crystal & symmetry & theory & result \\
\hline
rhombohedral Rb$_{4}$BeAs$_{2}$ & R-3m, rhombohedral & r2SCAN+rVV10 & valence-band hole effective mass within the ab plane 2.4 m_0; hole effective mass along the c axis 3.9 m_0 \\
Ca2MnNpO6 & R-3 & r2SCAN+U & valence-band hole effective mass within the ab plane 3.6 m_0; hole effective mass along the c axis 1.5 m_0 \\
trigonal KLiThBr$_{6}$ & P-31c, trigonal & r2SCAN+rVV10 & valence-band hole effective mass within the ab plane 13 m_0; hole effective mass along the c axis 6.9 m_0 \\
orthorhombic Y$_{2}$CrVO$_{8}$ & F222, orthorhombic & r2SCAN+U & hole effective mass along [100] 2.8 m_0; hole mass along the b-axis 11 m_0; hole effective mass along the c axis 16 m_0 \\